MnVSb₂Br₂ (space group No. 6); GGA-PBEsol; cell volume V: 142.2 Å³; number of formula units Z: 1
TiWGe (space group P-62m); PET-OMat-S (machine-learned potential); cell volume V: 143.3 Å³; number of atoms in the cell: 9
ScPb₂TaO₆ (space group No. 127); HSE; cell volume V: 267.3 Å³; number of atoms in the cell: 20
La₃CuO₂S₃ (space group No. 62); vdW-DF2; cell volume V (Z = 4): 756.7 Å³